[r2SCAN with HSE06 band edges] Th2S5 (Pbcn), N on S's site, site 8d at 0.1 0.4 0.15, in the growth that favours it most (remark: further charges may be stable): defect formation energy at mid-gap = 2.63 eV
[r2SCAN+rVV10] 413 MAX phase AlTi4N3(0001) on top of cubic BeSe(110): smallest cross-interface atomic separation = 2.34 Å, interface dipole barrier = 0.985 eV
[HSE06 hybrid DFT] GeSi5 (C2/m), on the lattice of SnSi5: computed E_g^dir = 1.270 eV
[r2SCAN meta-GGA] TaGeSi (Fdd2, orthorhombic): D(E) averaged from about 0.2 eV below to about 0.2 eV above E_F = 0.249 states/eV per atom, isotropically averaged Drude plasma energy = 3.943 eV, orientation-averaged ρλ product = 21.27 10⁻¹⁶ Ω m²
[r2SCAN meta-GGA] Sc3Ti (P63/mmc): modulus of rigidity (G) = 31.7 GPa, E = 81.2 GPa, Poisson's coefficient ν = 0.28, ρ = 3.31 g/cm3, bulk modulus = 61.7 GPa, universal anisotropy factor A_U = 0.02
[r2SCAN meta-GGA] Co3Si (Pmmn, orthorhombic): imaginary dielectric function ε_2 (interband only) at 3 eV = 11, imaginary dielectric function ε_2 (interband only) at 5 eV = 6.4
[r2SCAN meta-GGA] Mg2In6Ga (C2/m, monoclinic): principal EFG component V_zz at the Mg site = 0.21 ×10²¹ V/m², magnesium electric field gradient (EFG) asymmetry parameter = 0.56, magnitude of C_Q(Mg) = 1.02 MHz, highest nuclear quadrupole resonance frequency of magnesium = 0.290 MHz, principal EFG component V_zz at the Ga site = -5.15 ×10²¹ V/m², gallium electric field gradient (EFG) asymmetry parameter = 0.43
[r2SCAN meta-GGA] Tl3WO3F3 (R3, rhombohedral): heat of formation = -2.08 eV per atom
[r2SCAN+SOC] high quartz (SiO2), holes: Seebeck coefficient (1e+18 cm⁻³ doping, 300 K) = 787 μV K⁻¹, Seebeck coefficient (1e+19 cm⁻³ doping, 300 K) = 589 μV K⁻¹, Seebeck coefficient (1e+20 cm⁻³ doping, 300 K) = 392 μV K⁻¹, Seebeck coefficient (1e+21 cm⁻³ doping, 300 K) = 204 μV K⁻¹
[HSE06 hybrid DFT] Cs2RbSbF6 (R3, rhombohedral) (remark: doubtful: it includes the strain energy of another functional's geometry): ΔH_mix relative to Rb3SbF6 (R3) and Cs3SbF6 (R3) = -2.868 meV atom⁻¹
[r2SCAN meta-GGA] cubic Laves phase PuAl2: Pu 6d contribution to N(E_F) in states per eV per Pu atom = 0.75, Pu 5f contribution to N(E_F) in states per eV per Pu atom = 0.60, Al 3p contribution to N(E_F) in states per eV per Al atom = 0.20
[r2SCAN meta-GGA] Sr2PtAu3Zn4 (P-4m2, tetragonal): Bader partial charge averaged over Sr sites = 1.46 e, Bader partial charge averaged over Pt sites = -1.04 e, Bader partial charge averaged over Au sites = -1.03 e, Bader partial charge averaged over Zn sites = 0.31 e
[r2SCAN+rVV10 shifted to the HSE06 gap] K3PrTb2Te6 (C2/m, monoclinic): n_∞ = 2.50, electronic contribution to the dielectric constant = 6.27, RI at 589 nm = 2.82, zero-frequency electronic birefringence Δn(0) = 0.182, Δn at 589 nm = 0.336, threshold energy for direct absorption of 1 per micrometer = 2.74 eV
[r2SCAN meta-GGA] RaMgPH (P3m1, trigonal): hole effective mass in the ab plane = 0.87 m_e, c-axis hole mass m_h,c = 2.9 m_e
[r2SCAN meta-GGA] Pd3Au2B (Immm, orthorhombic): heat of formation = -0.17 eV per atom
[HSE06+SOC] Ag3InGa2Se6 (I-4), holes: Seebeck coefficient (1e+18 cm⁻³ doping, 600 K) = 574 μV K⁻¹, Seebeck coefficient (1e+19 cm⁻³ doping, 600 K) = 379 μV K⁻¹, Seebeck coefficient (1e+20 cm⁻³ doping, 600 K) = 203 μV K⁻¹, Seebeck coefficient (1e+21 cm⁻³ doping, 600 K) = 80 μV K⁻¹
[r2SCAN meta-GGA] SrCa2Al6 (P6/mmm, hexagonal): stiffness matrix element C11 = 134 GPa, stiffness matrix element C12 = 24.4 GPa, stiffness matrix element C13 = 30.7 GPa, stiffness matrix element C33 = 31.0 GPa, stiffness matrix element C44 = 43.2 GPa
[r2SCAN+rVV10 shifted to the HSE06 gap] Ba2ZnGeO (P21/m): n_b(589 nm) = 3.03, refractive index at 589 nm approximately along c* = 2.99, refractive index at 589 nm for light polarized at 6° to a = 3.09
[r2SCAN meta-GGA] (2 0 -1)-oriented Co2Ir surface (Cm, monoclinic), 3 Co termination above CoIr2: work function Φ = 4.72 eV
[HSE06 hybrid DFT] AgCr2BiBr8 (I422) (remark: not the ground state; doubtful: two programs disagree under PBEsol): max. atomic spin moment m_s = 3.717 μB
[r2SCAN+SOC] KSb2(PO4)(SO4)2 (P-1), holes (remark: The holes are so heavy that they may hop rather than move in bands, which the calculation assumes): largest ratio of power factor to scattering time at 300 K = 8.3 ×10¹⁰ W/(m K² s), largest ratio of power factor to scattering time at 600 K = 9.1 ×10¹⁰ W/(m K² s), largest ratio of power factor to scattering time at 900 K = 9.8 ×10¹⁰ W/(m K² s)
[r2SCAN meta-GGA] Ho2Be2GeO7 (P-421m): per-atom electron population of the occupied O(2p) states = 5.0, centroid of the occupied O 2p PDOS (E_VBM = 0) = -2.11 eV
[r2SCAN meta-GGA] CaMg14VO16 (Pmmm, orthorhombic): T_MF = 176 K, Curie–Weiss temperature = -174 K, bandwidth of spin-wave excitations = 31 meV, maximum spin-wave velocity = 20 km/s
[r2SCAN+rVV10 with HSE06 band edges] AgAuCl4 (C2/c, monoclinic), native gold interstitial, Δμ from equilibrium with the host's decomposition products (remark: further charges may be stable): defect formation energy at the valence band maximum (q = +1) = 0.05 eV, defect formation energy at the valence band maximum (q = -1) = 3.36 eV
[DFT (PBEsol)] LiScAlBiO6 (R3), +3% uniaxial strain along [1-100]: minimum optical phonon frequency ω_min at the Γ point (imaginary modes negative) = 164.8 cm^-1
[r2SCAN+rVV10 with HSE06 band edges] tetragonal PaAs2(101) contact to orthorhombic InS(010) (remark: this method failed a lab check: a barrier's change between two metals on one substrate): barrier height Φ_Bn = 0.25 eV, barrier height Φ_Bp = 1.63 eV
[r2SCAN meta-GGA] Ti6IrZn (Pm-3, cubic): Curie–Weiss temperature = 203 K
[r2SCAN+U+rVV10] Cs4CuSb2Br12 (C2/m, monoclinic): ρλ product along the least favorable axis = 511 ×10⁻¹⁶ Ω m²
[r2SCAN meta-GGA] Zr6GaP2 (P-62m, hexagonal): per-atom electron population of the occupied P(3p) states = 3.8, occupied P 3p band center relative to the Fermi level = -3.86 eV
[r2SCAN meta-GGA] Ba3Lu2O7 (I4/mmm, tetragonal): magnetization M = 0.17 Bohr magnetons per atom
[r2SCAN+rVV10] a-Ge–Si–Se (12 at.% Ge, 15 at.% Si and 73 at.% Se) (remark: a learned potential made the glass): mass density = 3.828 g/cm3, E = 13.833 GPa, mean coordination number (MCN) = 2.543, bond length (mean) = 2.334 Å, formation energy = -0.252 eV per atom
[r2SCAN+rVV10] Ba2CaP2 (P21/c): modulus of rigidity (G) = 15 GPa, E = 39 GPa